Within r2SCAN+U, tetragonal GaFeLiF6 [P4_2nm] is found to have a me* of 0.59 m_0.
monoclinic C3H6ClNO [P2_1/c] was studied in r2SCAN+rVV10, where its dE_g/dP equals -43.1 meV/GPa, its theoretical band-gap deformation potential dE_g/d ln V equals 0.63 eV, its theoretical change in the smallest direct energy gap per unit volumetric strain equals 0.45 eV and its bulk modulus equals 14.6 GPa.
Within r2SCAN+rVV10, Si77B5N18 glass (ρ = 2.387 g/cm³) (remark: a learned potential made the glass) is found to have a k_min(300 K) in the Cahill-Pohl model of 1.2 W/m·K, a high-T Cahill-Watson-Pohl minimum thermal conductivity of 1.5 W/m·K, a longitudinal speed of sound of 8.14 km/s and a vT of 4.76 km/s.
triclinic Mg7CaSi8O24 [P1] was studied in r2SCAN shifted to the HSE06 gap, where its index of refraction at 39° to the a-axis for a wavelength of 589 nm equals 1.63, its index of refraction for b-polarized light (589 nm) equals 1.64 and its index of refraction at 589 nm for light polarized 26° from the c-axis equals 1.65.